With r²SCAN, we obtain for interstitial Ga in beta-Si3N4 in P63/m an interstitial gallium binding energy of -5.20 eV, a lattice volume expansion due to a single gallium interstitial of 5.1 Å^3 and a change in the cell's net magnetic moment due to a single gallium interstitial of 1 μ_B.